With MACE-MPA-0 (machine-learned potential), we obtain for tetragonal Ba₄HfZrPb₂O₁₂ (space group I4/mmm) a unit cell volume of 630.4 Å³ and a number of formula units Z of 2.
Calculations on monoclinic NbP (space group P2₁/m) with PET-OMAD-S (machine-learned potential) yield a unit cell volume (Z = 2) of 59.67 Å³.
Calculations on tetragonal La₄Co₂PdAuC₂ (space group I4/mmm) with mBEEF yield a conventional cell volume (Z = 2) of 406.4 Å³ and a volume per atom of 20.32 Å³.
With PBEsol, we obtain for monoclinic ZnHgSeTe (space group C2) a unit cell volume of 900.7 Å³ and a number of formula units Z of 8.